Crystal, Symmetry, Theory, Volume [Å³/atom]
ordered InSn₀.₅Ge₀.₅Te₂, P2/m, r2SCAN+rVV10, 29.3